DFT results

| formula | symmetry | method | result |
|---|---|---|---|
| aluminum antimonide (AlSb) | - | PET-OMAD-S (machine-learned potential) | volume of the conventional unit cell (Z = 4) 233.2 Å³; volume per atom 29.15 Å³ |
| monoclinic TiAl$_2$Li$_2$Si$_3$O$_{12}$ | P2$_1$, monoclinic | r2SCAN meta-GGA | conventional cell volume (40 atoms) 428.8 Å³ |
| monoclinic NaSO$_2$ | P2/c, monoclinic | r2SCAN meta-GGA | unit cell volume (Z = 4) 236.6 Å³ |
| tetragonal InZnLiP$_2$ | P$\bar{4}$m2, tetragonal | r2SCAN meta-GGA | unit cell volume 196.0 Å³; number of atoms in the cell 10 |